{"compound": "InGa₄PBi₄", "space_group": "R3m", "method": "DFT-HSE06", "electronic density of states near the Fermi level (within about 0.2 eV) [states/eV per atom]": 0.081}
{"compound": "Mo₂Zn₃O₉", "space_group": "P2₁/m", "system": "Nb_Mo, 2e site (0.83, 0.25, 0.28)", "method": "r2SCAN with HSE06 band edges", "remark": "further charges may be stable", "number of unpaired electrons in the 0 charge state": 1, "number of unpaired electrons in the -1 charge state": 0.00}
{"compound": "YLaO₂Te", "space_group": "I4mm", "system": "conduction electrons", "method": "r2SCAN + spin-orbit coupling", "Seebeck coefficient at 600 K and a carrier concentration of 1e+18 cm⁻³ [μV K⁻¹]": -754, "Seebeck coefficient at 600 K and a carrier concentration of 1e+19 cm⁻³ [μV K⁻¹]": -556, "Seebeck coefficient at 600 K and a carrier concentration of 1e+20 cm⁻³ [μV K⁻¹]": -356, "Seebeck coefficient at 600 K and a carrier concentration of 1e+21 cm⁻³ [μV K⁻¹]": -151}
{"compound": "SiSe2", "space_group": "P21/c", "system": "Br on Se's site, site 4e at 0.49 0.19 0.73, in the growth that favours it most", "method": "r2SCAN+rVV10 with HSE06 band edges", "defect formation energy with EF halfway between the VBM and CBM [eV]": 1.33}
{"compound": "CaSr₅O₆", "space_group": "C2/m", "system": "(010) biaxial strain, ε = -3%", "method": "DFT-PBEsol", "mean atomic volume [Å³/atom]": 15.7}
{"compound": "Pt4CuAuIn2", "space_group": "P4/mmm", "system": "1 + 1 superlattice", "method": "TPSS", "remark": "doubtful: it includes the strain energy of another functional's geometry", "ΔHf [eV per atom]": -0.35}
{"compound": "SnZrSe₂S₂", "space_group": "P4̄", "system": "1.5 GPa", "method": "DFT-r2SCAN", "ΔV/V0 [%]": -9.178}
{"compound": "SnSrSi", "space_group": "C2/m", "method": "DFT-r2SCAN", "EFG tensor eigenvalue Vzz for Si [×10²¹ V/m²]": -2.78, "Si-site field-gradient asymmetry parameter": 0.08}
{"compound": "NbWFe4", "space_group": "P-3m1", "method": "DFT-r2SCAN", "net magnetization [T]": 1.41, "electron spin polarisation at εF [%]": 29}
{"compound": "Zr₅Si₃S", "space_group": "P6₃/mcm", "method": "DFT-r2SCAN", "per-atom electron population of the occupied Zr(4d) states": 3.1, "occupied Zr 4d band center relative to the Fermi level [eV]": -2.42, "per-atom electron population of the occupied Si(3p) states": 3.0, "occupied Si 3p band center relative to the Fermi level [eV]": -2.80, "per-atom electron population of the occupied S(3p) states": 4.4, "occupied S 3p band center relative to the Fermi level [eV]": -5.67}
{"compound": "TiBiS₃", "space_group": "Pnma", "method": "r2SCAN+rVV10", "ΔHf [eV per atom]": -1.03}
{"compound": "SnSrTe₂", "space_group": "Cm", "method": "PET-OMAD-S (machine-learned potential)", "mean atomic volume [Å³/atom]": 34.0}